Computed values

Within r2SCAN+U, Ca1 La2 O6 V1 (space group P2_1/c, #14) is found to have a magnetic moment per atom of 0.10 μ_B/atom.